{"compound": "Au2Ba4S8Sr", "space_group": "I4/mmm, No. 139", "method": "DFT (r2SCAN)", "conventional cell volume [Å³]": 816.3, "number of atoms in the cell": 30, "volume per atom [Å³]": 27.21}
{"compound": "AlSe4V2", "space_group": "P21/m, No. 11", "method": "r2SCAN+rVV10", "volume of the unit cell (28 atoms) [Å³]": 593.3, "volume per atom [Å³]": 21.19}
{"compound": "LiMn8N12", "space_group": "P-6m2, No. 187", "method": "DFT (r2SCAN)", "cell volume [Å³]": 246.5, "number of atoms in the cell": 21, "volume per atom [Å³]": 11.74}
{"compound": "Cl3RbTl", "space_group": "R-3, No. 148", "method": "r2SCAN+rVV10", "cell volume V (hexagonal axes, 30 atoms) [Å³]": 963.9}
{"compound": "Pt4Au", "space_group": "C2/m", "method": "WC", "conventional cell volume (10 atoms) [Å³]": 155.8}
{"compound": "tetragonal AgCl2Cs", "method": "r2SCAN+D3(BJ)+SOC", "volume of the conventional unit cell (Z = 2) [Å³]": 246.4}
{"compound": "Cu4MnSe4", "space_group": "I-42m, No. 121", "method": "PET-OMat-S (machine-learned potential)", "conventional cell volume (Z = 2) [Å³]": 355.9}
{"compound": "La3MgAlS7", "space_group": "P63", "method": "DFT (r2SCAN)", "volume of the unit cell [Å³]": 556.6, "number of formula units Z": 2}
{"compound": "AgCuSe4Y2", "space_group": "Pm, No. 6", "method": "DFT (r2SCAN)", "unit-cell volume (8 atoms) [Å³]": 197.1}
{"compound": "CdMg2Se2Te", "space_group": "Imm2, No. 44", "method": "DFT (r2SCAN)", "volume of the unit cell [Å³]": 350.9, "number of formula units Z": 2}
{"compound": "LiMgZr", "space_group": "P4/nmm, No. 129", "method": "DFT (r2SCAN)", "unit cell volume [Å³]": 130.7, "number of formula units Z": 2, "volume per atom [Å³]": 21.78}
{"compound": "B2Co9Si4", "space_group": "I-42m, No. 121", "method": "DFT (r2SCAN)", "unit cell volume (Z = 2) [Å³]": 298.5}
{"compound": "IrMgZn2", "space_group": "P4/mmm, No. 123", "method": "DFT (r2SCAN)", "cell volume [Å³]": 57.61, "number of formula units Z": 1}
{"compound": "4H-tin(IV) sulfide", "method": "HSE06+D3", "conventional cell volume [Å³]": 140.3, "number of atoms in the cell": 6, "volume per atom [Å³]": 23.38}
{"compound": "Br2I2LiY", "space_group": "P2/m, No. 10", "method": "rev-vdW-DF2", "unit cell volume (Z = 1) [Å³]": 197.9}
{"compound": "Ag2GeSr2", "space_group": "C2/c, No. 15", "method": "PET-OMAD-S (machine-learned potential)", "volume of the conventional unit cell [Å³]": 499.0, "number of atoms in the cell": 20, "volume per atom [Å³]": 24.95}
{"compound": "calcium silicon nitride (CaSiN2)", "space_group": "P41212, No. 92", "method": "DFT (r2SCAN)", "unit cell volume [Å³]": 198.1, "number of atoms in the cell": 16}
{"compound": "L12 Al3Lu", "method": "DFT (PBEsol)", "volume of the unit cell (4 atoms) [Å³]": 71.50}
{"compound": "mercuric selenide (HgSe)", "space_group": "C2/m, No. 12", "method": "vdW-DF3-opt2", "cell volume V (8 atoms) [Å³]": 200.4, "volume per atom [Å³]": 25.05}
{"compound": "Ni3PtSi4", "space_group": "Pm, No. 6", "method": "MACE-MPA-0 (machine-learned potential)", "volume of the unit cell (Z = 1) [Å³]": 103.5}
{"compound": "Ni4GeSi", "space_group": "Pmn21", "method": "DFT (r2SCAN)", "cell volume [Å³]": 133.6, "number of atoms in the cell": 12, "volume per atom [Å³]": 11.13}
{"compound": "HfIn2MgO6", "space_group": "R-3, No. 148", "method": "hybrid DFT (HSE06)", "volume of the unit cell (hexagonal axes, Z = 3) [Å³]": 371.1}
{"compound": "Ag2GaInSe4", "space_group": "I-42m, No. 121", "method": "DFT (r2SCAN)", "cell volume V [Å³]": 422.2, "number of formula units Z": 2}
{"compound": "K2MgGe4", "space_group": "Fddd", "method": "DFT (r2SCAN)", "unit cell volume (56 atoms) [Å³]": 1846}